With r2SCAN with HSE06 band edges, we obtain for phosphorus on the germanium site in chalcopyrite BeGeP2 (in the growth that favours it most) (remark: further charges may be stable) a formation energy with Fermi level in mid gap of 0.59 eV.
With DFT-HSE06, we obtain for Cu2SiSe3 (Cmc21) a formation energy of -0.42 eV per atom.